Simulation summary

## AgZn2GaO4 in I-42m, Zn on Ag's site, in equilibrium with the phases into which the crystal would decompose
r2SCAN with HSE06 band edges results
remark: further charges may be stable
defect formation enthalpy with the Fermi energy at midgap: -0.46 eV

## LaCu₂GaGe in P4/nmm
r2SCAN results
real part of the dielectric function at 633 nm: -1.4
ε_2 at 633 nm: 14

## MgInAlS4 in I-4
r2SCAN results
remark: signs depend on the cell's orientation
d14 coefficient for second-harmonic generation: 8.67 pm/V
d31 coefficient for second-harmonic generation: 2.64 pm/V

## LiInPaSe₃ in P2₁/m
r2SCAN+rVV10 results
formation energy relative to the convex hull: 96 meV/atom
energy of cohesion: 4.40 eV per atom
mass density: 5.84 g/cc
formation energy with SOC: -1.188 eV per atom

## C11H15NO2 in P21
r2SCAN+rVV10 results
formation energy relative to the convex hull: 166 meV/atom
energy of cohesion: 4.69 eV per atom
mass density: 1.37 g/cc

## La2NiIr3Ga4 in P-4m2
r2SCAN results
NN Ir–Ga separation: 2.46 Å
NN Ni–Ga separation: 2.46 Å
NN La–Ir separation: 3.24 Å

## Nb₅Al₂C₃ in R3̄m
r2SCAN results
mass density: 6.63 g/cc
formation energy with respect to competing phases: -1 meV/atom
energy of cohesion: 6.84 eV per atom
D(E_F): 0.29 per eV per atom

## CaRhBi₃ in Amm2
r2SCAN+rVV10 results
partial DOS of Ca 3d states at E_F per eV and Ca atom: 0.26
partial DOS of Rh 4d states at E_F per eV and Rh atom: 0.55
partial DOS of Bi 6s states at E_F per eV and Bi atom: 0.032
partial DOS of Bi 6p states at E_F per eV and Bi atom: 0.48

## CoPdZn₂ in Fm3̄m
r2SCAN results
modulus of rigidity: 53 GPa
modulus of elasticity: 142 GPa

## Pt₆Si₅ in P2₁/m, (213̄) slab
r2SCAN results
E_surf: 1.58 J m-2

## Ba₄UN₄ in C2/m
r2SCAN+rVV10 results
U magnetic moment: 0.05 μB

## orthorhombic BeSiN2 in Pna21, atoms: as cut
G0W0@r2SCAN results
bandgap calculated with G0W0: 7.40 eV

## Sc3Hf in Pmmn
OFR2 results
atomic volume: 23.4 Å³/atom

## LiInS2 in Pna21
phonons at Γ and the response to a field (r2SCAN+rVV10) results
DC dielectric constant specified in the AMSET settings: 7.5
effective polar-optical-phonon (POP) energy: 41 meV

## HfFeNiSi₂ in Cccm
LDA results
calculated E_g: 0.00 eV

## HgBe2Te3 in Pmn21, interstitial H
the study of a defect (r2SCAN+rVV10, against HSE06's band edges) results
defect formation energy (DFE) with E_F at the center of the band gap, under defect-favoring growth conditions: 1.20 eV